According to r²SCAN, Nb3VC2As2 (P3m1) has a plasma frequency of 4.54 eV, an RMS Fermi velocity of 5.25 ×10⁵ m/s, an interconnect figure of merit ρλ of 13.0 ×10⁻¹⁶ Ω m², a lowest plasma frequency ω_p of 4.35 eV, a maximum Drude plasma frequency of 4.88 eV and a ρ_0λ along the best axis of 11.8 ×10⁻¹⁶ Ω m².